Computed values

r²SCAN-L gives Ca2SeH2 [I4/mmm, no. 139] a unit cell volume (Z = 2) of 165.8 Å³ and a volume per atom of 16.58 Å³. SevenNet-0 (machine-learned potential) predicts that HoSb2O4Cl [P4/mmm] has a cell volume of 127.5 Å³ and a number of atoms in the cell of 8.